{"compound": "(110) KSe3SiTl surface", "space_group": "C2/m", "method": "r²SCAN", "surface energy [J/m²]": 0.1}
{"compound": "(010) F2O4Zn5 surface", "space_group": "Pmn2_1", "method": "r²SCAN", "surface energy [J/m²]": 0.6}